formula	symmetry	system	functional	remark	result	observed
Y2Ru2Sn	C2/c	-	r²SCAN	-	unscreened plasma energy of free electrons 2.09 eV; least unscreened plasma energy over polarisations 1.75 eV; lowest plasmon 13.72 eV; sunlight absorbed by an opaque piece 44 %; daylight through a 10 nm film 20 %; width of hyperbolic range 0.00 eV	-
C8H9F8N4NiP	C2/c, no. 15	-	r2SCAN+rVV10	-	electrons per atom (filled shells, N 2p) 3.2; band centre from the valence band top (filled shells, N 2p) -4.93 eV; electrons per atom (filled shells, H 1s) 0.6; band centre from the valence band top (filled shells, H 1s) -6.43 eV; electrons per atom (filled shells, F 2p) 5.6; band centre from the valence band top (filled shells, F 2p) -4.84 eV	-
gold phosphide Au2P3	C2/m, no. 12	-	r²SCAN	-	permittivity at 633 nm (ε1) 18; permittivity at 633 nm (ε2) 13	-
platinum indium gallium oxide PtIn6Ga2O8	Fm-3m, no. 225	-	r²SCAN	-	band gap's slope at 300 K (by thermal expansion) -0.09 meV/K; band gap's zero point shift (by thermal expansion) -24 meV; band gap's shift at 300 K (by thermal expansion) -39 meV	-
C3H5KN4O3S	P2_1/c, no. 14	-	r2SCAN+rVV10	-	electron mass within layers 6.2 m_e; electron density of states mass 8.3 m_e; effective density of conduction states at 300 K 6e+20 per cm³; distance to the next conduction band 0.00 eV; hole mass 16 m_e; hole mass within layers 10 m_e	-
strontium nickel phosphide Sr2Ni8P	Amm2, no. 38	-	r²SCAN	-	field gradient Vzz (Sr) 2.41 ×10²¹ V/m²; field gradient's asymmetry (Sr) 0.67; quadrupole coupling size (Sr) 17.8 MHz; highest NQR line (Sr) 2.85 MHz; field gradient Vzz (P) 1.19 ×10²¹ V/m²; field gradient's asymmetry (P) 0.73	-
Ti4VGe3	P-31m	-	r²SCAN	-	magnetic moment 0.07 μB/atom	-
VRhCoPt intermetallic	Pmmm, no. 47	-	PBEsol+SOC	-	density of states within about 0.2 eV of the Fermi level 0.824 states/eV per atom; largest spin moment on one atom 0.867 μB; largest orbital moment on one atom, in size 0.016 μB	-
Cu3VTe3Se	R3m, no. 160	(10-11)-oriented surface, terminated by a half layer of Cu, with 2 Te beneath, from the bulk band edges	r²SCAN	-	surface electron affinity 3.55 eV	-
Co3(BO3)(PO4)	Cm	-	r2SCAN+U	-	electrons per atom (filled shells, O 2p) 5.1; band centre from the valence band top (filled shells, O 2p) -3.74 eV	-
Ba2SnSbAs	P21/m	-	r2SCAN+rVV10	-	bulk over shear modulus 4.36; longitudinal sound speed 2.80 km/s; transverse sound speed 1.17 km/s; mean sound speed 1.32 km/s; Debye temperature 117 K; minimum lattice thermal conductivity 0.25 W/(m K)	-
YSc2Al9	P4/mmm	-	r²SCAN	-	nearest neighbours (Al–Al) 2.89 Å; nearest neighbours (Sc–Al) 2.89 Å; nearest neighbours (Y–Al) 2.93 Å	-
lanthanum iron gallium oxide La2FeGaO6	P2_1/c, no. 14	temperature: 300 K	r2SCAN+U	-	lattice thermal conductivity 4.8 W/(m K); isotopically pure lattice thermal conductivity 4.8 W/(m K); lattice thermal conductivity in 100 nm grains 3.1 W/(m K); lattice thermal diffusivity 1.7 mm²/s; isochoric heat capacity 2.80 MJ/(m³ K); heat capacity weighted anharmonic linewidth percent of frequency 3.1	-
Pd4PtCu3 intermetallic	Immm, no. 71	-	r²SCAN	-	states at Fermi level with spin-orbit coupling 0.78 per eV per atom	-
GeTa2O6	Cc, no. 9	Ta-on-Ge antisite, optimal growth conditions for forming the defect	r2SCAN with HSE06 band edges	-	formation energy with Fermi level at valence band top (charge +3) -1.97 eV; formation energy with Fermi level at valence band top (charge +1) 2.90 eV; formation energy with Fermi level at valence band top (charge 0) 4.77 eV; formation energy with Fermi level at valence band top (charge -1) 7.57 eV	-
Ca3Ni2Ge4	C2/m	-	r²SCAN	-	mean Bader charge (Ca) 1.36 e; mean Bader charge (Ni) -0.47 e; mean Bader charge (Ge) -0.79 e	-
SrCaCuO2Br2	I4mm, no. 107	-	r2SCAN+rVV10	-	energy above hull 7 meV/atom; cohesive energy 4.64 eV/atom; density 4.82 g/cm³	-
CaF2-type CoSi2	-	spin-unpolarized	r²SCAN	-	density 5.09 g/cm³; cohesive energy 5.09 eV/atom; states at Fermi level 0.318 per eV per atom	CoSi2 (Fm-3m): density 4.9 g/cm³ (300 K), cohesive energy 341.1 kcal/mol (latent heat of sublimation)
Ga2SeTe2	R-3m	-	r2SCAN+rVV10	doubtful: it relaxed to a cell whose proportions differ from the given one's by over 8%	density of states within about 0.2 eV of the Fermi level 0.394 states/eV per atom; shear modulus (Hill average) 11.84 GPa; Young's modulus (Hill average) 31.83 GPa; elastic constant C11 69.24 GPa; elastic constant C12 44.11 GPa; elastic constant C13 21.34 GPa	-
La2Rh4NiPdB2	I4/mmm	+3% uniaxial strain along [001]	r²SCAN	-	lowest optical phonon at the zone centre (negative if imaginary) 24.13 cm⁻¹	-
Ba2SrAl2P4	C2/m	-	HSE06	-	calculated band gap 0.95 eV	-
CsSrCO3F	P-6m2, no. 187	-2% (11-20) biaxial strain	PBEsol	-	electron effective mass 0.51 m_e	-
lithium niobium bromide Li2NbBr6	R-3, no. 148	-	r2SCAN+rVV10 shifted to the HSE06 gap	-	calculated onset above band gap 0.12 eV; direct absorption at 589 nm 0.00 per μm; efficiency of an ideal solar cell 0.5 μm thick by direct absorption 17.6 %	-
hafnium titanium nickel silicide HfTiNi2Si2	Amm2, no. 38	-	SevenNet-l3i5 (machine-learned potential)	doubtful: it relaxed to a cell whose proportions differ from the given one's by over 8%	bulk modulus 167 GPa	-
yttrium manganese arsenide Y6MnAs2	P-62m, no. 189	(10-10)-oriented surface, 13.5-Å-thick slab	r²SCAN	-	work function 3.10 eV	-
Fm-3m Pd(110)/Fm-3m ThO2(111)	-	-	r2SCAN+rVV10	-	shortest distance across 2.14 Å; interface dipole 1.00 eV	-
rubidium thallium zinc fluoride Rb4TlZn3F12	Im-3m, no. 229	-	r²SCAN	-	calculated band gap 0.49 eV	-
ZrSiO4	Cmmm, no. 65	-	GW (G0W0@HSE06)	-	calculated smallest direct gap 3.816 eV	-
barium silicide Ba2Si	Pnma, no. 62	-	r2SCAN shifted to the HSE06 gap	-	refractive index at 589 nm (along a) 3.40; refractive index at 589 nm (along b) 3.42; refractive index at 589 nm (along c) 3.51	-
Sr2NiO3Cl	P4/nmm, no. 129	-	PBEsol	-	volume 14.9 Å³/atom	-
Sr2HTeF	I-4m2	-	r²SCAN	-	electron effective mass 0.65 m_e	-
As-Se-Ge glass (30 at.% Se and 25 at.% Ge, balance As)	-	-	r2SCAN with HSE06's shift	a learned potential made the glass; this method failed a lab check: Tauc gap, between like materials	calculated Tauc gap 0.911 eV	-